Computed values

intermetallic Ba<sub>4</sub>MgIn<sub>3</sub> in #123 was studied in DFT (r2SCAN), where its N_5d(E<sub>F</sub>) of Ba in states/(eV·Ba atom) equals 0.42, its N_5s(E<sub>F</sub>) of In in states/(eV·In atom) equals 0.033 and its N_5p(E<sub>F</sub>) of In in states/(eV·In atom) equals 0.84.